* SmAuSb2 (P4/nmm): r2SCAN+rVV10 colour CIELAB (L*) 79, colour CIELAB (a*) -1, colour CIELAB (b*) -1, colour CIELAB (C*) 1